At the SevenNet-0 (machine-learned potential) level, tetragonal Cs2LiCdF6 [I4/mmm] shows a volume of the unit cell of 353.6 Å³, a number of atoms in the cell of 20 and a volume per atom of 17.68 Å³. According to PET-MAD-S 1.6 (machine-learned potential), beta-cristobalite SiO2 [I-42d] has a volume of the unit cell of 179.1 Å³, a number of formula units Z of 4 and a volume per atom of 14.92 Å³. According to DFT-PBEsol, hexagonal CuAg3 [P-6m2] has a volume of the unit cell (Z = 1) of 61.99 Å³. At the r2SCAN+rVV10 level, GaAlSb2 [I-42d] shows a volume of the unit cell of 461.1 Å³ and a number of formula units Z of 4. According to PET-MAD-S 1.6 (machine-learned potential), trigonal HgZn2SSe2 [P3m1] has a volume of the unit cell of 142.6 Å³ and a number of formula units Z of 1. At the DFT-HSE06 level, NaFeO2 [Pna21] shows a volume of the unit cell of 218.1 Å³ and a number of formula units Z of 4. According to PET-MAD (a learned potential that was trained on r2SCAN), at its own relaxed structure and not DFT's, C15 ScIr2 [Fd-3m] has a volume of the unit cell (Z = 8) of 398.2 Å³. According to MACE-MPA-0+D3(BJ) (machine-learned potential), monoclinic Mo3S5Te [Cm] has a volume of the unit cell (Z = 2) of 342.8 Å³ and a volume per atom of 19.04 Å³.